Computed values

formula, case, functional, mean density of states in a window of roughly ±0.2 eV centred on EF [states/eV per atom], mean carrier speed at the Fermi energy [10⁵ m/s], total energy per atom referenced to zero strain [meV/atom], "average in-plane normal stress (+ tensile, − compressive) [GPa]"
B1 CdTe, (111)-plane biaxial strain: +0.75%, HSE06, 0.319, 5.164, -0.049, 0.574